Computed values

compound, space group, system, functional, remark, result, observed
Li2NpZrO6, R3, -, HSE06 hybrid DFT, -, computed E_g (direct) 3.92 eV, -
MgBeZn4Se6, P3m1, -, PET-OMat-S (machine-learned potential), -, elastic modulus C44 22.53 GPa; ν_VRH 0.295; polycrystalline longitudinal elastic wave velocity v_l 4.419 km/s; polycrystalline shear wave velocity 2.383 km/s; θ_D from elastic constants 278.0 K, -
CMo4N7Zr4, Pm, "neutral Zr vacancy (V(Zr)) (site 2 of 4), 32 atoms per supercell", r2SCAN meta-GGA, -, D(E) averaged from about 0.4 eV below to about 0.4 eV above E_F 0.330 states/eV per atom, -
Ca-Mg-Zn compound CaMg2Zn3, P6_3/mmc, -, r2SCAN meta-GGA, -, n(Zn 3d) per atom summed over filled states 10; normalized first moment of the occupied Zn 3d projected density of states about E_F -7.57 eV, -
β-MoTe2(001) on cubic MgS(100), -, -, r2SCAN+rVV10 with HSE06 band edges, this method failed a lab check: a barrier's change between two metals on one substrate, n-type barrier height 2.63 eV; p-type barrier height 1.20 eV, -
Y-Ag compound Y4Ag3, I4/mmm, -, r2SCAN meta-GGA, -, magnetic moment 0.34 μ_B/atom, -
CuAu-type IrNb(100) surface, -, "outermost layer Ir, subsurface Nb", r2SCAN meta-GGA, -, work function 4.46 eV, -
CaIn2F6, C2/c, -, r2SCAN meta-GGA, -, mean Ca Bader volume 11.3 Å^3; mean In Bader volume 17.4 Å^3; mean F Bader volume 13.7 Å^3, -
tetragonal GeO2(100)/L-Mg2NF(001) stack, -, -, r2SCAN+rVV10 with HSE06 band edges, -, VBO (GeO2 relative to Mg2NF) -2.07 eV; CBO (GeO2 relative to Mg2NF) -1.99 eV, -
strontium lanthanum tin oxide (SrLa2SnO6), R-3, -, r2SCAN meta-GGA, -, elastic tensor component C11 208 GPa; elastic tensor component C12 92.0 GPa; elastic tensor component C13 41.7 GPa; elastic tensor component C33 149 GPa; elastic tensor component C44 40.1 GPa; elastic tensor component C14 -5.0 GPa, -
S2Si, P2_1/c, -, r2SCAN+D4, -, theoretical density 2.15 g/cm^3; decomposition energy (negative if stable) 6 meV/atom, S2Si (Ibam): density 2020 kg/m³ (298 K)
"InP/InAlAs (In fraction 0.125) heterojunction, pseudomorphic on InP(110)", -, -, HSE06 + SOC, -, CBO (In0.125Al0.875As relative to InP) 0.546 eV; VBO (InP relative to In0.125Al0.875As) -0.120 eV; computed band gap E_g of InP 1.384 eV; computed band gap E_g of In0.125Al0.875As 1.810 eV, -